Density, by material and method

zeta-Pu3Ga. In the lab it is 14.29 g/cm³ (β (high temperature), partially ordered AuCu3 type, X-ray). Calculations give 13.56 g/cm³ with DFT-r2SCAN.

BaB6 (Pm-3m). Experiment gives 4.25 g/cm³ (X-ray density) and 4.36 g/cm³ (cubic, 289 K). Calculations give 4.384 g/cm³ with DFT-PBEsol, 4.34 g/cm³ with r2SCAN+rVV10, 4.32 g/cm³ with DFT-PBE and 4.32 g/cm³ with DFT-r2SCAN.

NdScO3 (Pnma). Measurements give 6.122 g/cm³ (perovskite, from unit-cell volume). Calculations give 6.12 g/cm³ with r2SCAN+rVV10, 6.25 g/cm³ with DFT-PBEsol, 6.1 g/cm³ with PBE0, 6.07 g/cm³ with r2SCAN+U and 6.07 g/cm³ with DFT-r2SCAN.

miguelromeroite (Mn5(HAsO4)2(AsO4)2·4H2O). Experiment gives 3.72 g/cm³ (villyaellenite, calculated from X-ray cell). Calculations give 3.66 g/cm³ with r2SCAN+U.

w-BN (P63mc). In the lab it is 3.48 g/cm³ (wurtzite, 300 K). Calculations give 3.453 g/cm³ with DFT-PBE, 3.565 g/cm³ with DFT (LDA), 3.53 g/cm³ with DFT-HSE06, 3.502 g/cm³ with DFT-PBEsol and 3.49 g/cm³ with DFT-r2SCAN.

stannite Cu2HgGeS4 (I-42m). Experiment gives 5.53 g/cm³ (stannite, 300 K, X-ray) and 5.5339 g/cm³ (low-temperature tetragonal, calculated from X-ray cell). Calculations give 5.59 g/cm³ with r2SCAN+rVV10, 5.515 g/cm³ with DFT-r2SCAN, 5.625 g/cm³ with DFT-PBEsol, 5.34 g/cm³ with DFT-PBE and 5.44 g/cm³ with DFT-HSE06.

K2MnV4O12 (P21/c). In the lab it is 2.85 g/cm³ (ronneburgite, single crystal, calculated from X-ray cell) and 2.84 g/cm³ (ronneburgite, single crystal, directly measured). Calculations give 2.87 g/cm³ with r2SCAN+U.

U3Fe2Si7 (Cmmm). Experiment gives 8.6 g/cm³ (X-ray density, X-ray diffraction). Calculations give 8.72 g/cm³ with DFT-PBE and 8.6 g/cm³ with DFT-r2SCAN.

rhombohedral CaUO4. Experiment gives 7.45 g/cm³. Calculations give 7.52 g/cm³ with DFT-HSE06, 7.44 g/cm³ with DFT-r2SCAN, 7.574 g/cm³ with DFT-PBEsol, 7.29 g/cm³ with DFT-PBE and 7.43 g/cm³ with r2SCAN+U.

β-PbO. In the lab it is 9.64 g/cm³ (yellow, orthorhombic (massicot), 303 K, X-ray), 9.6 g/cm³ (β, orthorhombic (massicot)) and 9.45 g/cm³ (yellow form). Calculations give 9.04 g/cm³ with DFT-r2SCAN, 9.56 g/cm³ with DFT-PBEsol, 9.64 g/cm³ with r2SCAN+rVV10, 9.43 g/cm³ with vdW-DF3-opt2 and 9.74 g/cm³ with vdW-DF-cx.

HCl (Cmc21). In the lab it is 1.507 g/cm³ (rhombic, 81 K) and 1.56 g/cm³ (solid, corrected to 0 K). Calculations give 1.68 g/cm³ with r2SCAN+rVV10, 1.61 g/cm³ with r2SCAN+D4, 1.53 g/cm³ with DFT-r2SCAN and 1.61 g/cm³ with rev-vdW-DF2.

Li2Se (Fm-3m). In the lab it is 2.83 g/cm³ (fluorite, X-ray). Calculations give 3.068 g/cm³ with DFT (LDA).